Computed values

Formula & Symmetry & System & Theory & Mean surface energy [J/m²] & Mean tensile surface stress averaged over directions [N/m] \\
\hline
(100) monoclinic Cu$_3$Nb(PO$_4$)$_4$ surface & Pm & O termination above 2 O, O and P and, on the other side, 2 O termination above O and Cu & DFT-r2SCAN & 0.36 & 0.3 \\